DFT results

HSE06+BSE predicts that monoclinic InCl2Br in Cm has a binding energy of the lowest direct exciton of 1.118 eV, an energy of the lowest bright exciton of 3.390 eV and a refractive index at 589 nm with excitons of 2.004. r²SCAN + spin-orbit coupling predicts that electrons in Ba3(BO3)P in P63/mmc has a Seebeck coefficient at 900 K (doping 1e+18 per cm³) of -720 μV/K, a Seebeck coefficient at 900 K (doping 1e+19 per cm³) of -522 μV/K, a Seebeck coefficient at 900 K (doping 1e+20 per cm³) of -326 μV/K and a Seebeck coefficient at 900 K (doping 1e+21 per cm³) of -149 μV/K. r²SCAN+rVV10 shifted to the HSE06 gap gives rhombohedral RaCeAs2 in R-3m a refractive index at 589 nm (across c) of 3.05 and a refractive index at 589 nm (along c) of 3.26. r²SCAN + spin-orbit coupling predicts that n-type conduction in tetragonal La2Cu2O2TeSe in P4mm has a Seebeck coefficient at 300 K (doping 1e+18 per cm³) of -452 μV/K, a Seebeck coefficient at 300 K (doping 1e+19 per cm³) of -259 μV/K, a Seebeck coefficient at 300 K (doping 1e+20 per cm³) of -98 μV/K and a Seebeck coefficient at 300 K (doping 1e+21 per cm³) of -45 μV/K.